Simulation summary

Formula; Space group; Method; Remark; Result
amorphous Si72Y28 oxynitride with 60% N; -; r2SCAN+rVV10; a learned potential made the glass; "S_vib(300 K) 1.70 k_B per atom; zero-point energy per atom 96.5 meV atom⁻¹"
Sc4Ir3Al16; P4/mmm; r2SCAN meta-GGA; -; "ΔE_hull 53 meV atom⁻¹; cohesive energy per atom 4.79 eV per atom; DOS at the Fermi level 0.21 per eV per atom; bare Sommerfeld coefficient 11.5 mJ/(mol K²); ρ 4.99 g/cm³; heat of formation with spin-orbit effects included -0.656 eV per atom"